First-principles data

crystal	functional	remark	Vth change [V]	thickness added by the inserted layer [Å]	relative energy per cation (crystalline oxide = 0) [eV]
amorphous SiO2/largely crystalline HfO2 with an oxide layer of 75% B and 25% Hg	r2SCAN	a learned potential made the glass	-0.563	2.294	0.100